Computed values

NiCuAl2 (P4/mmm); DFT (r2SCAN); unit-cell volume (Z = 1): 49.09 Å³; volume per atom: 12.27 Å³
Mg2Hf3Pd2 (I4/mmm); DFT (r2SCAN); unit-cell volume (Z = 2): 266.3 Å³
Hf2MnZn (P4/mmm); DFT (r2SCAN); unit-cell volume (4 atoms): 71.32 Å³
CaVF4 (I41md); r2SCAN+U; unit-cell volume: 338.2 Å³; number of atoms in the cell: 24
HfZrC2 (P4/mmm); DFT (PBEsol); unit-cell volume: 49.89 Å³; number of formula units Z: 1
AgZnPS2O2 (C2); DFT (PBEsol); unit-cell volume: 244.3 Å³; number of atoms in the cell: 14; volume per atom: 17.45 Å³
Sr2ZrTiO6 (Pmm2); SevenNet-l3i5+D3(BJ) (machine-learned potential); unit-cell volume: 134.9 Å³; number of formula units Z: 1
GdSBr (R-3m); r2SCAN+rVV10; unit-cell volume (hexagonal axes): 512.6 Å³; number of formula units Z: 6; volume per atom: 28.48 Å³
TaWN2 (Cm); MACE-MPA-0 (machine-learned potential); unit-cell volume: 287.3 Å³; number of formula units Z: 6
ordered MgGeP0.5As0.5Bi (C2); DFT (PBEsol); unit-cell volume (16 atoms): 444.7 Å³
TiBe3O (P3); DFT (r2SCAN); unit-cell volume (Z = 15): 714.8 Å³
MgAg2La (Fm-3m); PET-OMAD-S (machine-learned potential); unit-cell volume (Z = 4): 373.2 Å³; volume per atom: 23.32 Å³